Within r2SCAN meta-GGA, Ga3Pd2Sc2 (space group C2/m, #12) is found to have a volume of the conventional unit cell of 240.0 Å³ and a number of formula units Z of 2.